DFT results

| Compound | Space group | Functional | Result |
|---|---|---|---|
| monoclinic terbium calcium oxyborate | Cm | r²SCAN | elastic modulus c11 179 GPa; elastic modulus c12 70.5 GPa; elastic modulus c13 86.1 GPa; elastic modulus c22 184 GPa; elastic modulus c23 72.0 GPa; elastic modulus c33 170 GPa |
| cubic Fe₃Sn₇ | Im3̄m | r²SCAN | 3d orbital population per Fe atom (occupied states) 6.8; barycentre of the filled part of the Fe 3d band referenced to the Fermi energy -2.65 eV; 5s orbital population per Sn atom (occupied states) 1.5; barycentre of the filled part of the Sn 5s band referenced to the Fermi energy -7.27 eV; 5p orbital population per Sn atom (occupied states) 2.6; barycentre of the filled part of the Sn 5p band referenced to the Fermi energy -3.61 eV |